DFT results

## 2H-WSe2 [P63/mmc, #194], Al interstitial defect (Al_i)
HSE06 results
remark: further charges may be stable
zero phonon line (electron capture at charge +2): 1.17 eV
relaxation energy (electron capture at charge +2): 0.05 eV
emission peak if radiative (electron capture at charge +2): 1.12 eV
emission width at 300 K (electron capture at charge +2): 0.12 eV

## cubic CdS [F-43m, #216], P-on-S substitution (P_S)
HSE06 results
zero phonon line (electron capture at charge 0): 1.25 eV
relaxation energy (electron capture at charge 0): 0.43 eV
mean phonon energy (electron capture at charge 0): 25 meV
lower bound on the Huang Rhys factor (electron capture at charge 0): 17.3
classical barrier to nonradiative capture (electron capture at charge 0): 0.39 eV
emission peak if radiative (electron capture at charge 0): 0.82 eV